Q: What does r²SCAN give for NbHfSi₂C₄ (space group P3m1) (-2.25% (0001) biaxial strain, out-of-plane dimension fixed)?
A: The lowest optical phonon at the zone centre (negative if imaginary) is 35.45 cm⁻¹.

Task: estimate the r²SCAN result for Mg4In3 (space group P63/m).
Answer: formation energy -0.09 eV/atom

Q: What does r²SCAN give for Al₅CuMo₂ (space group P4/mmm)?
A: The field gradient Vzz (Cu) is 3.99 ×10²¹ V/m², the field gradient's asymmetry (Cu) is 0.00, the quadrupole coupling size (Cu) is 21.2 MHz and the highest NQR line (Cu) is 10.6 MHz.

Task: estimate the r²SCAN result for Pt3In2As (space group Cmcm).
Answer: states at the Fermi level 0.34 per eV per atom

Q: What does r²SCAN give for Sn₂MnHf₅ (space group I4/mcm)?
A: The magnetisation is 0.038 T and the spin polarisation at Fermi level is 21 %.

Q: What does r2SCAN+rVV10 give for ThBaCs₂S₄ (space group P2/m)?
A: The rms displacement at 298 K (Th, a) is 0.085 Å, the rms displacement at 298 K (Th, b) is 0.079 Å, the rms displacement at 298 K (Th, c) is 0.094 Å, the rms displacement at 298 K (S, a) is 0.105 Å, the rms displacement at 298 K (S, b) is 0.104 Å and the rms displacement at 298 K (S, c) is 0.108 Å.

Q: What does r²SCAN give for Si2CGe (space group P-4m2) (at 10 GPa)?
A: The theoretical band gap is 0.00 eV.

Q: What does HSE give for MnP₃O₉ (space group P-1)?
A: The theoretical least direct gap is 3.51 eV.

Q: What does GGA-PBEsol give for Co₄CrHf₅ (space group P4/mmm)?
A: The volume is 15.3 Å³/atom.

Task: estimate the r²SCAN result for In₆IrBa₂ (space group P-3m1).
Answer: plasma frequency 3.22 eV, rms Fermi velocity 4.58 ×10⁵ m/s, resistivity times mean free path 24.0 ×10⁻¹⁶ Ω m², lowest plasma frequency 3.16 eV, highest plasma frequency 3.34 eV and resistivity times mean free path along best axis 20.9 ×10⁻¹⁶ Ω m²

Task: estimate the r2SCAN0 result for GaAlS₂ (space group Cm).
Answer: theoretical band gap 3.33 eV

Task: estimate the r2SCAN+rVV10 result for C₈H₈Br₂CoN₂S₂ (space group C2/c).
Answer: nearest neighbours (N–H) 1.02 Å, nearest neighbours (H–C) 1.08 Å, nearest neighbours (N–C) 1.32 Å, nearest neighbours (C–C) 1.38 Å, nearest neighbours (C–S) 1.70 Å and nearest neighbours (Co–S) 2.27 Å